Calculated properties

BaSiN<sub>2</sub> in Cmce; HSE06; electronic dielectric constant: 4.67; optical refractive index: 2.16; n<sub>max</sub> − n<sub>min</sub>: 0.061; reflectivity below the band gap: 0.135; electronic part of the polarisability (α<sub>el</sub>): 8.01 Å³ per formula unit
Au<sub>2</sub>O(SeO<sub>3</sub>)<sub>2</sub> in Pba2; r2SCAN and r2SCAN+rVV10; electronic dielectric constant: 5.09; ionic contribution to the dielectric constant: 2.23; optical refractive index: 2.26; n<sub>max</sub> − n<sub>min</sub>: 0.534; reflectivity below the band gap: 0.149; electronic part of the polarisability (α<sub>el</sub>): 21.6 Å³ per formula unit
KInGe<sub>2</sub>O<sub>6</sub> in C2/c; HSE06; electronic dielectric constant: 3.14; optical refractive index: 1.77; n<sub>max</sub> − n<sub>min</sub>: 0.028; reflectivity below the band gap: 0.078; electronic part of the polarisability (α<sub>el</sub>): 13.3 Å³ per formula unit
BiMoO4 in Pnc2; r2SCAN+U and HSE06; electronic dielectric constant: 6.82; ionic contribution to the dielectric constant: 55.1; optical refractive index: 2.61; n<sub>max</sub> − n<sub>min</sub>: 0.266; reflectivity below the band gap: 0.199; electronic part of the polarisability (α<sub>el</sub>): 12.4 Å³ per formula unit